LaPS₄ (space group #142) (at 600 K) was studied in r2SCAN+rVV10, where its percentage ratio of third-order to harmonic forces under classical thermal sampling equals 23, its percent of heat-carrying phonon scattering due to four-phonon processes equals 12 and its coherences' conductivity κ_C as a percentage of total lattice thermal conductivity equals 21.

Within r2SCAN+rVV10, SrAl₂Te₂Se₂ (space group #66) (at 300 K) is found to have a percentage ratio of third-order to harmonic forces under classical thermal sampling of 18, a percent of heat-carrying phonon scattering due to four-phonon processes of 18 and a coherences' conductivity κ_C as a percentage of total lattice thermal conductivity of 10.

CrPSe₄ (space group #12) (at 300 K) was studied in r2SCAN+rVV10, where its percentage ratio of third-order to harmonic forces under classical thermal sampling equals 17, its percent of heat-carrying phonon scattering due to four-phonon processes equals 7 and its coherences' conductivity κ_C as a percentage of total lattice thermal conductivity equals 2.

Within r2SCAN+U, CaCrP₂O₇ (space group #2) (at 600 K) is found to have a percentage ratio of third-order to harmonic forces under classical thermal sampling of 19, a percent of heat-carrying phonon scattering due to four-phonon processes of 34 and a coherences' conductivity κ_C as a percentage of total lattice thermal conductivity of 50.